First-principles data

With PBEsol+DMFT, we obtain for ordered Zr1.5Ti1.5Pb (P-6m2) a maximum dynamically screened moment of a d shell in the paramagnetic state of 0.391 μB, a largest instantaneous d-shell magnetic moment of 1.710 μB and a m*/m_band of 1.257.

Calculations on In3Au3Ni3Cu (P3m1) with PBEsol+DMFT yield a maximum dynamically screened moment of a d shell in the paramagnetic state of 0.153 μB, a largest instantaneous d-shell magnetic moment of 0.981 μB and a m*/m_band of 1.364.

Calculations on marcasite-type RuAs2 with PBEsol+DMFT yield a maximum dynamically screened moment of a d shell in the paramagnetic state of 0.000 μB and a largest instantaneous d-shell magnetic moment of 1.423 μB.

With PBEsol+DMFT, we obtain for Pd5Mn (Cmmm) a maximum dynamically screened moment of a d shell in the paramagnetic state of 4.147 μB and a largest instantaneous d-shell magnetic moment of 4.221 μB.

Calculations on Mn2TaS4 (C2/m) with PBEsol+DMFT yield a maximum dynamically screened moment of a d shell in the paramagnetic state of 3.016 μB and a largest instantaneous d-shell magnetic moment of 3.320 μB.

With PBEsol+DMFT, we obtain for Al3Pd2Hf3 (P-62m) (-1% [1-100] uniaxial strain) a maximum dynamically screened moment of a d shell in the paramagnetic state of 0.000 μB, a largest instantaneous d-shell magnetic moment of 0.844 μB and a m*/m_band of 1.005.

With PBEsol+DMFT, we obtain for Co2MnMg (P4/mmm) a maximum dynamically screened moment of a d shell in the paramagnetic state of 2.827 μB and a largest instantaneous d-shell magnetic moment of 3.171 μB.

Calculations on a film with its surfaces parallel to the (010) planes of Pb2FeLiO6 (thickness ≈ 8 Å, indices referred to the ordered cell) with PBEsol+DMFT (remark: not the ground state) yield a maximum dynamically screened moment of a d shell in the paramagnetic state of 3.860 μB and a largest instantaneous d-shell magnetic moment of 3.986 μB.